Calculated properties

## Zr$_{5}$MoSi$_{4}$ (P4/m)
DFT-HSE06 results
unit-cell volume: 177.3 Å³
number of formula units Z: 1

## Cs2GaH4F (P4/mmm)
DFT-r2SCAN results
volume of the conventional unit cell: 163.1 Å³
number of formula units Z: 1

## Ni$_{8}$Zr$_{7}$Ti (I4/mmm)
SevenNet-l3i5 (machine-learned potential) results
unit cell volume: 521.7 Å³
number of formula units Z: 2
volume per atom: 16.30 Å³

## Hf$_{2}$Sb (P4/nmm)
DFT-PBEsol results
volume of the conventional unit cell: 127.9 Å³
number of atoms in the cell: 6
volume per atom: 21.32 Å³

## Nb$_{2}$FePd (P4/mmm)
MACE-MPA-0 (machine-learned potential) results
unit cell volume (Z = 1): 62.60 Å³

## LuTi$_{2}$Ga$_{4}$ (I4/mmm)
r2SCAN+D3(BJ)-ATM results
unit cell volume: 237.2 Å³
number of formula units Z: 2
volume per atom: 16.94 Å³

## Na2Ag2SiS4 (Fddd)
r2SCAN+rVV10 results
unit cell volume (72 atoms): 1554 Å³

## Hf$_{3}$Au$_{5}$ (P4/mmm)
DFT-PBEsol results
unit cell volume (Z = 1): 145.1 Å³

## Zr$_{4}$PdAu (P4/mmm)
PET-OMat-S (machine-learned potential) results
volume of the conventional unit cell (Z = 1): 124.5 Å³

## LaIrPtAl$_{5}$ (Imm2)
DFT-r2SCAN results
unit-cell volume (16 atoms): 298.1 Å³
volume per atom: 18.63 Å³

## HoCoO3 (Pnma)
optB88-vdW results
volume of the conventional unit cell (Z = 4): 206.0 Å³
volume per atom: 10.30 Å³

## BaZnTe2O7 (Ama2)
HSE06+D3 results
unit cell volume (Z = 4): 606.3 Å³

## Ba6Sb2PSe (P21/c)
r2SCAN+rVV10 results
unit cell volume (Z = 2): 845.6 Å³

## KLiBe$_{2}$Sb$_{2}$ (P$\bar{3}$m1)
PET-MAD-S 1.6 (machine-learned potential) results
volume of the conventional unit cell: 130.6 Å³
number of formula units Z: 1
volume per atom: 21.77 Å³

## La2Au3AgAl4 (P-4m2)
r2SCAN+SOC results
unit cell volume (10 atoms): 207.5 Å³

## NaCuH2O2 (C2)
DFT-r2SCAN results
unit cell volume (12 atoms): 133.8 Å³

## Sr$_{3}$AsClBr$_{2}$ (P4/mmm)
LAK results
cell volume V: 242.0 Å³
number of atoms in the cell: 7

## SrCu$_{2}$O$_{2}$ (I4$_{1}$/amd)
MACE-MPA-0+D3(BJ) (machine-learned potential) results
unit cell volume (Z = 4): 288.8 Å³

## Y$_{2}$NbVO$_{8}$ (I$\bar{4}$)
PET-MAD-S 1.6 (machine-learned potential) results
cell volume (24 atoms): 292.5 Å³

## SrCuP (P6$_{3}$/mmc)
DFT-HSE06 results
unit cell volume (Z = 2): 125.4 Å³

## PtPd$_{2}$ (Cmcm)
r2SCAN+SOC results
conventional cell volume: 180.2 Å³
number of formula units Z: 4

## HfVO4 (P4/mmm)
DFT-r2SCAN results
unit cell volume: 58.54 Å³
number of atoms in the cell: 6
volume per atom: 9.757 Å³

## Ni$_{4}$B$_{2}$P (Pnma)
DFT (LDA) results
conventional cell volume (Z = 4): 248.6 Å³

## ScTi$_{3}$N$_{4}$ (R$\bar{3}$m)
DFT-r2SCAN results
unit cell volume (hexagonal axes, Z = 3): 237.1 Å³

## YbAgAs (P$\bar{6}$2m)
DFT-r2SCAN results
unit cell volume (Z = 3): 187.8 Å³
volume per atom: 20.87 Å³

## TiMo$_{2}$Al$_{2}$ (P4/mbm)
DFT-HSE06 results
unit cell volume (Z = 2): 152.7 Å³
volume per atom: 15.27 Å³

## ZrTa$_{2}$MoSi$_{8}$ (C222)
PET-OMAD-S (machine-learned potential) results
cell volume V (Z = 2): 347.6 Å³

## RuIr$_{2}$Co$_{2}$ (R$\bar{3}$m)
DFT-PBEsol results
volume of the unit cell (hexagonal axes, 15 atoms): 189.3 Å³

## BiMoO$_{4}$ (Pnna)
DFT-r2SCAN results
volume of the conventional unit cell: 324.7 Å³
number of formula units Z: 4

## Sn$_{5}$Ge$_{4}$Si (Imm2)
SG4 results
volume of the conventional unit cell (20 atoms): 558.5 Å³
volume per atom: 27.92 Å³

## Hf2MoRu3Si3 (Amm2)
DFT-r2SCAN results
cell volume V (Z = 2): 269.1 Å³

## NiSO$_{4}$·H$_{2}$O (C2/c)
vdW-DF2 results
unit cell volume (36 atoms): 366.5 Å³